Computed values

DFT-r2SCAN run on SrZn3Ga in I4mm finished: unit cell volume (10 atoms) = 200.7 Å³